Calculated properties

When Ca3Ru4Ge4 (I-43m, no. 217) is calculated with r²SCAN, the density is 6.27 g/cm³, the energy above competing phases is 24 meV/atom, the cohesive energy is 4.83 eV/atom and the states at Fermi level is 0.35 per eV per atom.
When a-Si0.2Te0.8 is calculated with r2SCAN+rVV10 (remark: a learned potential made the glass), the density is 4.91 g/cm³.
When a-Si0.95Al0.05O0.91N0.71 is calculated with r2SCAN+rVV10 (remark: a learned potential made the glass), the density is 2.63 g/cm³.
When FeCoGe2 (Cmmm, no. 65) is calculated with r²SCAN, the density is 7.71 g/cm³, the cohesive energy is 4.28 eV/atom and the states at Fermi level is 0.444 per eV per atom.
When TbCoGa5 (P4/mmm) is calculated with r²SCAN, the density is 7.94 g/cm³, the energy above competing phases is -2 meV/atom and the states at Fermi level is 0.26 per eV per atom.
We ran r2SCAN+U on TiGeO3 (R-3, no. 148) and found that its density is 3.84 g/cm³ and its energy above competing phases is 98 meV/atom.
We ran r²SCAN on Mo4Si (Cmmm) and found that its density is 9.15 g/cm³, its energy above competing phases is 124 meV/atom, its cohesive energy is 5.58 eV/atom and its states at Fermi level is 0.52 per eV per atom.
We ran r2SCAN+rVV10 on a-Hf0.86Ti0.14O2 (remark: a learned potential made the glass) and found that its density is 8.900 g/cm³, its Young's modulus is 159.741 GPa, its mean coordination of the cations is 6.390, its mean bond length is 2.086 Å and its formation energy is -3.682 eV/atom.